Simulation summary

Calculations on K₃Mg₂NpS₆ (space group C2/m) with DFT (r2SCAN) yield an electron mass (along b) of 3.6 m_e and an electron mass (along a) of 8.7 m_e.

Calculations on NaCeScCl6 (space group C2/c) with r²SCAN+U yield an electron mass (along a) of 9.6 m_e.

Calculations on SrTeO3 (space group Pnma) with DFT (r2SCAN) yield an electron mass (along b) of 1.0 m_e, an electron mass (along a) of 1.3 m_e and an electron mass (along c) of 7.6 m_e.

With r²SCAN+U, we obtain for bismuth ferrite (space group Pm) an electron mass (along b) of 0.38 m_e, an electron mass (at 5° from the normal to the bc plane) of 0.40 m_e and an electron mass (at 5° from c) of 0.46 m_e.

Calculations on C₂H₁₄N₂O₆P₂ (space group P2₁/c) with r²SCAN+rVV10 yield an electron mass (along a) of 0.84 m_e, an electron mass (along b) of 1.1 m_e and an electron mass (normal to the ab plane) of 1.6 m_e.

Calculations on Al₃CrS₆ (space group R3) with DFT (r2SCAN) yield an electron mass (in the ab plane) of 2.1 m_e and an electron mass (along c) of 3.9 m_e.

With DFT (r2SCAN), we obtain for C₄CsKN₆ (space group C2/c) an electron mass (at 19° from a) of 0.61 m_e, an electron mass (at 19° from the normal to the ab plane) of 0.71 m_e and an electron mass (along b) of 0.83 m_e.

With r²SCAN+rVV10, we obtain for Br₆K₂LiPu (space group P2₁/c) an electron mass (along b) of 25 m_e.

With r²SCAN+rVV10, we obtain for C₂₀H₂₆N₄O₆S₂ (space group P1̄) an electron mass (at 14° from b) of 0.49 m_e and an electron mass (at 15° from the normal to the bc plane) of 4.5 m_e.

Calculations on Al₂AuCuO₄ (space group P6̄m2) with DFT (r2SCAN) yield an electron mass (in the ab plane) of 1.4 m_e and an electron mass (along c) of 0.41 m_e.

With r²SCAN+rVV10, we obtain for Ba₃PSb (space group P2₁/c) an electron mass (at 4° from [101]) of 0.75 m_e, an electron mass (at 6° from [10−1]) of 1.0 m_e and an electron mass (along b) of 1.9 m_e.

With r²SCAN+rVV10, we obtain for As₃Ca₆P (space group P2₁/c) an electron mass (at 16° from a) of 0.48 m_e and an electron mass (across that direction) of 0.52 m_e.

Calculations on LiBaUN3 (space group P21/m) with DFT (r2SCAN) yield an electron mass (along b) of 2.7 m_e, an electron mass (at 2° from [10−1]) of 16 m_e and an electron mass (at 2° from [101]) of 37 m_e.

Calculations on F₆NbTi (space group I4/mmm) with r²SCAN+U yield an electron mass (in the ab plane) of 3.9 m_e and an electron mass (along c) of 11 m_e.

Calculations on S₃SrTh (space group Pnma) with r²SCAN+rVV10 yield an electron mass (along c) of 0.90 m_e, an electron mass (along b) of 1.0 m_e and an electron mass (along a) of 2.1 m_e.

Calculations on SnNS (space group P21/c) with r²SCAN+rVV10 yield an electron mass (along c) of 0.19 m_e, an electron mass (along b) of 0.21 m_e and an electron mass (normal to the bc plane) of 30 m_e.

With r²SCAN+U, we obtain for MgV2O2F6 (space group C2) an electron mass (along b) of 1.7 m_e and an electron mass (at 2° from c) of 18 m_e.

Calculations on In2CrVO6 (space group R3) with r²SCAN+U yield an electron mass (in the ab plane) of 1.2 m_e and an electron mass (along c) of 2.4 m_e.

With r²SCAN+rVV10, we obtain for C₁₂H₈BrClN₂O₄ (space group P1̄) an electron mass (at 23° from c) of 2.6 m_e, an electron mass (at 16° from b) of 7.0 m_e and an electron mass (at 14° from the normal to the bc plane) of 14 m_e.

Calculations on C₁₄H₁₅NO₂S₂ (space group P2₁) with r²SCAN+rVV10 yield an electron mass (along b) of 12 m_e, an electron mass (at 6° from the normal to the bc plane) of 16 m_e and an electron mass (at 6° from c) of 49 m_e.

With DFT (r2SCAN), we obtain for LiSe₃Ta (space group C2) an electron mass (along b) of 0.32 m_e, an electron mass (at 30° from the normal to the ab plane) of 2.0 m_e and an electron mass (at 7° from [10−1]) of 4.4 m_e.

Calculations on BeCdS₂ (space group Pmc2₁) with DFT (r2SCAN) yield an electron mass (along b) of 0.26 m_e, an electron mass (along c) of 0.26 m_e and an electron mass (along a) of 0.30 m_e.

With r²SCAN+U, we obtain for BaBr₈Ga₂U (space group P2/m) an electron mass (at 10° from a) of 8.3 m_e and an electron mass (at 10° from the normal to the ab plane) of 38 m_e.

With r²SCAN+U, we obtain for Ruddlesden-Popper Fe₂O₆Sr₃ an electron mass (in the ab plane) of 1.2 m_e and an electron mass (along c) of 1.5 m_e.